* Na<sub>2</sub>CuHgF<sub>8</sub> [P-1, #2]: r2SCAN Hg-projected spin moment magnitude from a calculation with spin-orbit coupling 0.33 μB, total spin magnetic moment with spin-orbit coupling 0.98 μB per formula unit
* La6PtZn5 [Cmmm]: r2SCAN elastic stiffness C11 91.7 GPa, elastic stiffness C12 33.4 GPa, elastic stiffness C13 42.0 GPa, elastic stiffness C22 92.0 GPa, elastic stiffness C23 41.4 GPa, elastic stiffness C33 84.1 GPa
* BSi<sub>2</sub>As [I-42d, #122], +0.5% isotropic strain within the (100) plane: PBEsol frequency of the lowest Γ-point optical mode (negative values denote imaginary frequencies) 144.1 cm⁻¹
* pyrochlore yttrium dititanate(100) surface [Fd-3m, #227]: r2SCAN specific surface energy 1.8 J m-2